Calculated properties

Formula & Space group & Case & Method & Remark & Result \\
\hline
K2Cu(CO3)2 & Fdd2 & - & r2SCAN+U & - & other spins edge below the valence band top 0.09 eV; other spins edge above the conduction band bottom 2.81 eV \\
Pt$_{3}$LaGe & P4mm & - & DFT-r2SCAN & - & states at Fermi level with spin-orbit coupling 0.58 per eV per atom \\
YZrF7 & P21 & - & DFT-r2SCAN & signs depend on the cell's orientation & electrons' part of the Pockels coefficient (r22) 0.05 pm/V; electrons' part of the Pockels coefficient (r12) -0.02 pm/V; electrons' part of the Pockels coefficient (r32) 0.01 pm/V; electrons' part of the Pockels coefficient (r43) 0.01 pm/V; electrons' part of the Pockels coefficient (r52) 0.02 pm/V; electrons' part of the Pockels coefficient (r41) 0.02 pm/V \\
Nb4GeC2P & P-6m2 & - & DFT-r2SCAN & - & field gradient Vzz (Ge) -12.1 ×10²¹ V/m²; field gradient's asymmetry (Ge) 0.00; quadrupole coupling size (Ge) 57.2 MHz; highest NQR line (Ge) 9.53 MHz; field gradient Vzz (C) 0.21 ×10²¹ V/m²; field gradient's asymmetry (C) 0.00 \\
MoOCl$_{3}$ & C2 & - & r2SCAN+rVV10 & - & lattice constant a 12.15 Å; lattice constant b 3.916 Å; lattice constant c 10.64 Å \\
Cu$_{4}$YBa$_{2}$O$_{8}$ & Cmmm & (110) face, outermost layer CuO, subsurface O & DFT-r2SCAN & - & surface energy 1.04 J/m² \\
SnAlAgTe$_{4}$ & I-4 & - & BEEF-vdW & - & formation energy -0.27 eV per atom \\
AlFeMnW & F-43m & -1% biaxial strain in the (001) plane & BEEF-vdW & - & calculated band gap 0.00 eV \\
fcc Cu(110) covered by tetragonal Nb$_{5}$Se$_{4}$(110) & - & - & r2SCAN+rVV10 & - & work of separation 1.73 J/m²; shortest distance across 2.27 Å; contact potential -0.80 eV \\
XeF$_{2}$ & I4/mmm & (110) face & r2SCAN+rVV10 & - & surface ionization energy 7.48 eV \\
Pd$_{14}$MnTa & P4/mmm & - & DFT-r2SCAN & - & formation energy -0.26 eV per atom \\
Ga5NAs4 & I-4m2 & - & DFT-r2SCAN & - & hole mass (harmonic mean over directions) 0.093 m_e \\
Bi$_{2}$Ge$_{2}$O$_{7}$ & C2/m & - & DFT-r2SCAN & - & hydrostatic bulk modulus 57.6 GPa \\
Ti2Pd9Ge & P4/mmm & Li substituting for Pd (site 3 of 4), 1 in 36 & DFT-r2SCAN & - & density of states within about 0.4 eV of the Fermi level 0.356 states/eV per atom \\
SrPdPtSn & R3m & - & DFT-r2SCAN & - & permittivity at 633 nm (ε1) -4.9; permittivity at 633 nm (ε2) 7.3 \\
Al$_{2}$In$_{4}$P$_{5}$As & P3m1 & -0.8% biaxial strain in the (0001) plane & HSEsol & - & calculated smallest direct gap 1.478 eV \\